DFT results

compound  symmetry  theory  density of states effective mass for electrons [m_e]  N_C (300 K) [per cm³]  energy of the next conduction band above the lowest one [eV]  hole effective mass m_h* [m_e]  valence-band density-of-states effective mass [m_e]  effective density of states for holes at T = 300 K [per cm³]
triclinic C16H22Cl6F2N2Sn  P-1, No. 2  r²SCAN+rVV10  3.6  1.7e+20  1.36  10  9.5  7.3e+20
monoclinic BiYO2S  P2_1/m, No. 11  r2SCAN meta-GGA  1.5  4.5e+19  0.36  0.68  0.92  2.2e+19